DFT results

## triclinic Li₃Co₃Te₂O₁₂ (space group P-1), species: H2O
r²SCAN+rVV10 results
energy liberated on incorporation of H₂O: 0.88 eV per molecule
relative mass taken up as H₂O in the first step: 2.8 %

## Sr2ZrCl8 (space group P-1), species: H2O
r²SCAN+rVV10 results
energy liberated on incorporation of H₂O: 0.94 eV per molecule
relative mass taken up as H₂O in the first step: 9.8 %

## orthorhombic Ca₃Pt (space group Cmcm), species: H2O O2
r2SCAN results
energy liberated on incorporation of H₂O: 5.95 eV per molecule
relative mass taken up as H₂O in the first step: 1.4 %
energy liberated on incorporation of O₂: 12.87 eV per molecule
relative mass taken up as O₂ in the first step: 2.5 %

## tetragonal Tl₃Co₄F₁₃ (space group I4/mmm), species: H2O
r2SCAN results
energy liberated on incorporation of H₂O: 0.70 eV per molecule
relative mass taken up as H₂O in the first step: 8.2 %

## tetragonal beryllium arsenide (space group P4₂/nmc), species: H2O
r²SCAN+rVV10 results
energy liberated on incorporation of H₂O: 3.87 eV per molecule
relative mass taken up as H₂O in the first step: 5.1 %